Crystal & Symmetry & System & Functional & Result \\
\hline
manganese uranium nitride MnU$_2$N$_3$ & No. 71 & - & DFT-r2SCAN & elastic constant C$_{11}$ 291 GPa; elastic constant C$_{12}$ 82.2 GPa; elastic constant C$_{13}$ 113 GPa; elastic constant C$_{22}$ 446 GPa; elastic constant C$_{23}$ 96.9 GPa; elastic constant C$_{33}$ 444 GPa \\
lithium strontium chromium nitride Li$_3$SrCrN$_3$ & No. 148 & - & DFT-HSE06 & max. abs. magnetic moment per Cr atom (within atomic spheres) 0.67 μ_B \\
NaIBr4 & C2/c & - & r²SCAN+rVV10 & electron band mass 2.10 m_0 \\
V-Mn-Ru-Pt compound VMnRuPt & No. 47 & - & DFT-r2SCAN & DOS(E$_F$) 1.04 per eV per atom \\
ScRhIrSi2 & I-4m2 & - & DFT-r2SCAN & principal EFG component V$_{zz}$ at the Sc site -1.41 ×10²¹ V/m²; η of the EFG at Sc 0.00; magnitude of the Sc quadrupole coupling constant 7.48 MHz; highest Sc NQR frequency 1.60 MHz; η of the EFG at Rh 0.00 \\
BaCdGe & P63/mmc & holes & HSE06 with spin–orbit coupling & peak τ-scaled power factor σS²/τ at 300 K 2.6 ×10¹⁰ W/(m K² s); peak τ-scaled power factor σS²/τ at 600 K 7.4 ×10¹⁰ W/(m K² s); peak τ-scaled power factor σS²/τ at 900 K 16 ×10¹⁰ W/(m K² s) \\
W$_2$Sc$_4$Si$_3$C$_3$ & No. 15 & - & DFT-r2SCAN & DOS(E$_F$) 0.30 per eV per atom \\
potassium cobalt oxide K$_3$CoO$_2$ & No. 62 & - & DFT-r2SCAN & elastic constant C$_{11}$ 46.7 GPa; elastic constant C$_{12}$ 22.0 GPa; elastic constant C$_{13}$ 26.2 GPa; elastic constant C$_{22}$ 39.7 GPa; elastic constant C$_{23}$ 21.5 GPa; elastic constant C$_{33}$ 39.9 GPa \\